Calculated properties

compound	symmetry	functional	result
Cu2SnO3	Imm2	r²SCAN	states at the Fermi level per eV per atom of its element (Cu 3d) 0.33; states at the Fermi level per eV per atom of its element (Sn 5s) 0.039; states at the Fermi level per eV per atom of its element (Sn 5p) 0.008; states at the Fermi level per eV per atom of its element (O 2p) 0.10
germanium(II) telluride (GeTe)	P3m1, trigonal	r2SCAN+rVV10	states at the Fermi level per eV per atom of its element (Ge 4s) 0.021; states at the Fermi level per eV per atom of its element (Ge 4p) 0.092; states at the Fermi level per eV per atom of its element (Te 5s) 0.004; states at the Fermi level per eV per atom of its element (Te 5p) 0.082
Au2AgPd6	C2/m, monoclinic	r²SCAN	states at the Fermi level per eV per atom of its element (Pd 4d) 1.23; states at the Fermi level per eV per atom of its element (Ag 4d) 0.091; states at the Fermi level per eV per atom of its element (Au 5d) 0.30
NbFe6P4	P-6m2	r²SCAN	states at the Fermi level per eV per atom of its element (Nb 4d) 0.38; states at the Fermi level per eV per atom of its element (Fe 3d) 0.33; states at the Fermi level per eV per atom of its element (P 3p) 0.060